Computed values

Hf₄PdAg (space group No. 123) | DFT (r2SCAN) | unit cell volume (Z = 1): 119.2 Å³
WTiO₄ (space group No. 65) | MACE-MPA-0 (machine-learned potential) (remark: doubtful: it relaxed to a cell whose proportions differ from the given one's by over 8%) | unit cell volume (Z = 2): 138.7 Å³
CsErZnTe3 (space group Cmcm) | revTPSS | unit cell volume: 861.8 Å³ | number of formula units Z: 4
D022 VNi₃ (space group No. 139) | MACE-MPA-0 (machine-learned potential) | volume of the unit cell: 90.67 Å³ | number of atoms in the cell: 8